Computed values

* tetragonal TiPbO<sub>3</sub>, native Ti interstitial (Ti<sub>i</sub>): HSE06 ε(+4/+3) − E<sub>v</sub> 1.55 eV, E<sub>c</sub> − ε(+4/+3) 1.57 eV
* C<sub>4</sub>H<sub>7</sub>NO<sub>4</sub> (C2/c): r2SCAN+rVV10 shifted to the HSE06 gap static index of refraction (electronic only) 1.61, optical dielectric constant 2.60, refractive index at 589 nm 1.63, Δn (long-wavelength limit) 0.095, birefringence at a wavelength of 589 nm 0.100, V-number 64
* SmRbO<sub>2</sub> (R-3m), absolute temperature 300 K: r2SCAN median speed of heat-carrying phonons along the lowest-κ direction 1.6 km s⁻¹, median heat-carrier lifetime in the least thermally conductive direction 11 ps
* Cu<sub>5</sub>La<sub>4</sub>Sb<sub>8</sub> (P4mm): r2SCAN free-carrier plasma frequency 4.42 eV, rms electron group velocity at E<sub>F</sub> 10.5 ×10⁵ m/s, product of resistivity and mean free path 29.4 ×10⁻¹⁶ Ω m², ħω_p,min 0.48 eV, highest plasma frequency ω<sub>p</sub> in any direction 5.41 eV, best-axis ρλ 19.8 ×10⁻¹⁶ Ω m²
* Ga<sub>4</sub>Ca<sub>3</sub>Ge<sub>2</sub> (P-62m): r2SCAN 400–700 nm absorption cross section per volume of a sphere in water in the small-particle limit 13 μm²/μm³, 700–1350 nm absorption cross section per volume of a sphere in water in the small-particle limit 4.1 μm²/μm³
* AlGa<sub>2</sub>In<sub>2</sub>N<sub>5</sub> (R3m): PBEsol m<sub>e</sub>* 0.09 m₀
* 2H-TaSe<sub>2</sub>: r2SCAN+rVV10 principal component of the electric field gradient at the tantalum site -18.2 ×10²¹ V/m², tantalum electric field gradient (EFG) asymmetry parameter 0.05, magnitude of e²qQ/h at the Ta site 1393 MHz, highest-frequency Ta NQR line 298 MHz, principal component of the electric field gradient at the selenium site -6.14 ×10²¹ V/m², selenium electric field gradient (EFG) asymmetry parameter 0.03
* cubic CuBr(100) covered by cubic CdS(100), fit 2: r2SCAN+rVV10 with dielectric-dependent hybrid r2SCAN band edges (remark: not checked against measurements) valence band lineup (CdS measured from CuBr) -1.34 eV, conduction band lineup (CdS measured from CuBr) -1.41 eV
* Ba<sub>3</sub>GeSe<sub>4</sub> (P4/mmm): r2SCAN volume 33.7 Å³ per atom
* Cs2TaSI5 (I4mm): r2SCAN+rVV10 energy above the hull (EAH) 0.0 meV atom⁻¹, crystal binding energy relative to isolated atoms 3.45 eV per atom, mass per unit volume 5.09 g cm⁻³, E<sub>form</sub> (SOC) -1.189 eV per atom
* MoOBr<sub>2</sub> (C2/m): r2SCAN+U+rVV10 heat of formation -1.18 eV per atom
* Ti<sub>2</sub>FeMnO<sub>6</sub> (P1): r2SCAN+U shifted to the HSE06 gap calculated onset energy in excess of the band gap E<sub>g</sub> 0.03 eV, E<sub>onset</sub> (direct absorption, α = 10/μm) 3.22 eV, direct absorption coefficient at 589 nm 0.00 per μm, ideal solar cell efficiency η (thickness L = 0.5 μm, direct absorption) 9.1 %
* Rh<sub>2</sub>CrMg (P4/mmm): r2SCAN+SOC D(E) averaged from about 0.2 eV below to about 0.2 eV above E<sub>F</sub> 0.739 states/eV per atom, largest on-site spin moment 2.696 Bohr magnetons, max. abs. orbital moment on a single atom 0.016 Bohr magnetons
* hexagonal MoSe<sub>2</sub>(0001) covered by cubic CsH(111): r2SCAN+rVV10 work of interfacial separation 0.224 J/m², minimum interfacial distance 3.73 Å, interface dipole barrier -2.25 eV
* cubic LiBr(100) covered by hexagonal V<sub>2</sub>AlC(0001): r2SCAN+rVV10 minimum interfacial distance 2.57 Å, interface dipole barrier 2.36 eV
* MoNa<sub>2</sub>RbO<sub>4</sub> (I-42m): r2SCAN+U heat of formation -1.95 eV per atom